Crystal & Symmetry & System & Functional & Remark & Result \\
\hline
Sr2NiP & Amm2 & on the lattice of Ca2NiP & PBEsol & - & electron-phonon coupling constant λ 0.383; electrons' mean free path at 300 K 3.597 nm \\
Hf2ZrNi & P4/mmm & - & r2SCAN & doubtful & electron-phonon coupling constant λ 0.686 \\